KOs2O5(OH) (C2, no. 5); r2SCAN+rVV10; largest atom-resolved magnetic moment 0.93 Bohr magnetons; magnetisation μ0M 0.00 T
body-centered cubic potassium metal; PBEsol; a-axis length 5.217 Å; crystal density 0.914 g/cm³; mean nearest-neighbor separation 4.518 Å; minimum first-shell coordination distance d_min of K 4.518 Å; largest K–ligand distance in the first coordination shell 4.518 Å; vs expt.: a = 5.33 Å (bcc), density = 0.855 g/cm³ (bcc, 293 K)
La6MgSn (Fm-3m, no. 225); r2SCAN; crystal density 6.14 g/cm³; energy relative to the most stable decomposition products 10 meV per atom; E_coh per atom 3.87 eV per atom; electronic DOS g(EF) 1.13 per eV per atom
Th3Cd2C (Pmmm, no. 47); r2SCAN; root mean square Fermi velocity 3.40 10⁵ m/s
RbKIF2 (I4/mmm, no. 139); r2SCAN; magnetic moment 0.00 μB/atom
TiZn12 (I4/mmm, no. 139); a learned potential, quasi-harmonic to first order, on a structure that the potential relaxed and DFT didn't; average linear thermal expansion coefficient at 300 K (machine-learning potential) 21.1 10⁻⁶/K; MLIP-predicted mode-averaged Gruneisen parameter at T = 300 K 2.11; constant-volume temperature derivative of pressure at 300 K from a machine-learned force field 5.65 MPa/K; linear thermal expansion coefficient along the a axis at 300 K from a machine-learning potential 20.9 10⁻⁶/K; coefficient of thermal expansion in the b direction at 300 K calculated with a machine learning interatomic potential 20.9 10⁻⁶/K; thermal expansion coefficient along the c axis at 300 K from a machine-learned potential 21.4 10⁻⁶/K
CaCu5 (P6/mmm, no. 191); r2SCAN; volume 14.8 A^3/atom
ZrTaAl2 (P4/mmm); PET-OMAD-S (machine-learned potential); bulk modulus B 129 GPa